When SbSeS in P3m1 is calculated with PBEsol with the coupling to phonons, the electronic heat capacity coefficient γ<sub>el</sub> is 8.65 mJ/(mol K²). We ran PBEsol with the coupling to phonons on AlAg<sub>4</sub>O<sub>2</sub> in R-3m and found that its electronic heat capacity coefficient γ<sub>el</sub> is 2.50 mJ/(mol K²). When Ag<sub>2</sub>Ra in I4<sub>1</sub>/amd is calculated with PBEsol with the coupling to phonons, the electronic heat capacity coefficient γ<sub>el</sub> is 4.28 mJ/(mol K²). When Rh<sub>2</sub>TiMg in Fm-3m is calculated with PBEsol with the coupling to phonons, the electronic heat capacity coefficient γ<sub>el</sub> is 1.51 mJ/(mol K²). When hexagonal Ni<sub>3</sub>N is calculated with PBEsol with the coupling to phonons, the electronic heat capacity coefficient γ<sub>el</sub> is 7.37 mJ/(mol K²). When Ag<sub>3</sub>Pd in Pm-3m is calculated with PBEsol with the coupling to phonons, the electronic heat capacity coefficient γ<sub>el</sub> is 3.23 mJ/(mol K²). We ran PBEsol with the coupling to phonons on Rh<sub>6</sub>YSi<sub>4</sub> in P-6m2 and found that its electronic heat capacity coefficient γ<sub>el</sub> is 11.05 mJ/(mol K²). When Be<sub>2</sub>NaAs<sub>2</sub> in P-3m1 is calculated with PBEsol with the coupling to phonons, the electronic heat capacity coefficient γ<sub>el</sub> is 5.15 mJ/(mol K²). When TaSiP in P4/nmm is calculated with PBEsol with the coupling to phonons, the electronic heat capacity coefficient γ<sub>el</sub> is 1.94 mJ/(mol K²). When ScLaS<sub>2</sub> in R-3m is calculated with PBEsol with the coupling to phonons, the electronic heat capacity coefficient γ<sub>el</sub> is 5.43 mJ/(mol K²). We ran PBEsol with the coupling to phonons on TiP-type ZrP and found that its electronic heat capacity coefficient γ<sub>el</sub> is 1.73 mJ/(mol K²). When AuAgBa<sub>2</sub> in Amm2 is calculated with PBEsol with the coupling to phonons, the electronic heat capacity coefficient γ<sub>el</sub> is 8.81 mJ/(mol K²). When Os<sub>2</sub>CaSi<sub>2</sub> in I4/mmm is calculated with PBEsol with the coupling to phonons, the electronic heat capacity coefficient γ<sub>el</sub> is 6.95 mJ/(mol K²). We ran PBEsol with the coupling to phonons on ZnCa<sub>3</sub> in Cmcm and found that its electronic heat capacity coefficient γ<sub>el</sub> is 12.68 mJ/(mol K²). When InGe<sub>7</sub> in P-43m is calculated with PBEsol with the coupling to phonons, the electronic heat capacity coefficient γ<sub>el</sub> is 12.69 mJ/(mol K²). When AcPbBi2 in P4/mmm is calculated with PBEsol with the coupling to phonons, the electronic heat capacity coefficient γ<sub>el</sub> is 10.58 mJ/(mol K²). We ran PBEsol with the coupling to phonons on CaPtP in P-6m2 and found that its electronic heat capacity coefficient γ<sub>el</sub> is 4.72 mJ/(mol K²). We ran PBEsol with the coupling to phonons on GaZr in I4<sub>1</sub>/amd and found that its electronic heat capacity coefficient γ<sub>el</sub> is 3.12 mJ/(mol K²). We ran PBEsol with the coupling to phonons on CuYSi in P6<sub>3</sub>/mmc and found that its electronic heat capacity coefficient γ<sub>el</sub> is 4.26 mJ/(mol K²). When HfTi2N3 in P-3m1 is calculated with PBEsol with the coupling to phonons, the electronic heat capacity coefficient γ<sub>el</sub> is 8.16 mJ/(mol K²). When BiLa<sub>3</sub> in Pm-3m is calculated with PBEsol with the coupling to phonons, the electronic heat capacity coefficient γ<sub>el</sub> is 21.11 mJ/(mol K²). When Cd<sub>2</sub>AuCa in Cmcm is calculated with PBEsol with the coupling to phonons, the electronic heat capacity coefficient γ<sub>el</sub> is 5.38 mJ/(mol K²). When Rh3InPbSe2 in R-3m is calculated with PBEsol with the coupling to phonons, the electronic heat capacity coefficient γ<sub>el</sub> is 5.98 mJ/(mol K²). We ran PBEsol with the coupling to phonons on Pt<sub>2</sub>AcLaSi<sub>2</sub> in P-6m2 and found that its electronic heat capacity coefficient γ<sub>el</sub> is 20.97 mJ/(mol K²).